We ran DFT (r2SCAN) on Ca3Ni2Zn3 intermetallic (Pnma) and found that its EFG tensor eigenvalue Vzz for Ni is 1.64 ×10²¹ V/m², its nickel electric field gradient (EFG) asymmetry parameter is 0.98, its magnitude of e²qQ/h at the Ni site is 6.44 MHz and its highest zero-field quadrupole resonance frequency of the Ni nuclei is 3.71 MHz.
We ran r2SCAN+U on Ra2NbMoO6 (Fm-3m) and found that its EFG tensor eigenvalue Vzz for Ra is -0.014 ×10²¹ V/m², its radium electric field gradient (EFG) asymmetry parameter is 0.00, its EFG tensor eigenvalue Vzz for Nb is -0.101 ×10²¹ V/m², its niobium electric field gradient (EFG) asymmetry parameter is 0.00, its magnitude of e²qQ/h at the Nb site is 0.783 MHz and its highest zero-field quadrupole resonance frequency of the Nb nuclei is 0.130 MHz.